r2SCAN predicts that CaMgIr in Pnma has a unit-cell volume (12 atoms) of 248.4 Å³. HSE06 predicts that hexagonal YBC in P-6m2 has a unit cell volume of 31.44 Å³ and a number of atoms in the cell of 3. SevenNet-0 (machine-learned potential) gives monoclinic TaNbAl6 in C2/m a unit-cell volume of 256.6 Å³, a number of formula units Z of 2 and a volume per atom of 16.04 Å³. BEEF-vdW gives Rh4AuCd3 in P4/mmm a unit cell volume of 136.9 Å³ and a number of formula units Z of 1. SevenNet-l3i5 (machine-learned potential) gives trigonal W2Ag in P-3m1 a cell volume (3 atoms) of 49.37 Å³. PBEsol gives triclinic Zn2GeSiAs4 in P1 a cell volume of 352.7 Å³ and a number of formula units Z of 2. PET-OMAD-S (machine-learned potential) gives tetragonal PtRhNiAl3 in P4mm a unit-cell volume (Z = 1) of 78.37 Å³. PET-MAD-S 1.6 (machine-learned potential) predicts that AlGa2As3 in I-4m2 has a unit cell volume of 274.3 Å³ and a number of formula units Z of 2. r²SCAN+D3(BJ)-ATM gives La3AgAu in Cmcm a unit cell volume (20 atoms) of 568.3 Å³ and a volume per atom of 28.41 Å³. PBE gives SnSiO4 in P2 a conventional cell volume of 285.4 Å³ and a number of formula units Z of 3. r2SCAN gives tetragonal Y6Pb3O2 in I4/mmm a unit cell volume (Z = 2) of 544.9 Å³. PET-MAD-S 1.6 (machine-learned potential) gives orthorhombic Ti3Mo in Cmcm (remark: doubtful: it relaxed to a cell whose proportions differ from the given one's by over 8%) a volume of the conventional unit cell (Z = 4) of 266.2 Å³ and a volume per atom of 16.64 Å³. PET-OMAD-S (machine-learned potential) gives orthorhombic PtPd4Ag2Au2 in Immm a cell volume V (18 atoms) of 278.9 Å³. r2SCAN gives monoclinic RhPO4 in C2/m a unit-cell volume (48 atoms) of 518.9 Å³. HSE06 gives rhombohedral Rb3YI6 in R-3 a unit cell volume (hexagonal axes, Z = 3) of 1572 Å³. PBEsol predicts that hexagonal NiCu4In in P6/mmm has a unit-cell volume (Z = 1) of 76.27 Å³ and a volume per atom of 12.71 Å³. PET-OMAD-S (machine-learned potential) gives orthorhombic Au3Ga3Sb2 in Pmm2 a volume of the conventional unit cell of 176.8 Å³, a number of formula units Z of 1 and a volume per atom of 22.10 Å³. r2SCAN predicts that Nb3Cu in P4/nmm has a conventional cell volume (Z = 2) of 132.4 Å³. LDA gives rhombohedral InGaSe2Te in R3m a unit cell volume (hexagonal axes, 15 atoms) of 359.4 Å³. r²SCAN+rVV10 gives trigonal Nd2TeS2 in P-3m1 a unit cell volume of 143.7 Å³, a number of atoms in the cell of 5 and a volume per atom of 28.74 Å³. MACE-MPA-0 (machine-learned potential) gives KRb2Pb2Cl8 in P-1 (remark: doubtful) a unit-cell volume (Z = 1) of 632.0 Å³ and a volume per atom of 48.61 Å³. PET-OMAD-S (machine-learned potential) predicts that anti-CdI2-type Ag2O has a cell volume V (Z = 1) of 41.02 Å³ and a volume per atom of 13.67 Å³. GFN1-xTB (tight binding) gives Ge7Si in P3m1 a unit-cell volume of 192.1 Å³, a number of formula units Z of 1 and a volume per atom of 24.02 Å³. r2SCAN gives alpha-B6O a unit cell volume (hexagonal axes, Z = 6) of 307.0 Å³. vdW-DF-C09 gives 3R-MoSe2 in R3m a cell volume (hexagonal axes) of 182.7 Å³, a number of formula units Z of 3 and a volume per atom of 20.30 Å³. r2SCAN gives tetragonal Cu5Si3 in I4/mcm a cell volume V of 411.2 Å³ and a number of atoms in the cell of 32. r²SCAN+U+rVV10 gives Tl2MnFeCl6 in C2/m a volume of the conventional unit cell of 483.6 Å³, a number of formula units Z of 2 and a volume per atom of 24.18 Å³. SOGGA11 predicts that cubic MgPo in F-43m has a conventional cell volume (Z = 4) of 314.8 Å³. r²SCAN+D3(BJ)+SOC gives trigonal Hf5NbC3 in P31m a volume of the unit cell (Z = 1) of 141.7 Å³. r2SCAN predicts that tetragonal K2PoI6 in I4/m has a volume of the unit cell of 804.1 Å³ and a number of atoms in the cell of 18. PET-OMAD-S (machine-learned potential) predicts that WB2 in R-3m has a volume of the unit cell (hexagonal axes) of 84.73 Å³ and a number of formula units Z of 3. GFN1-xTB (tight binding) predicts that InP has a unit cell volume (8 atoms) of 213.3 Å³.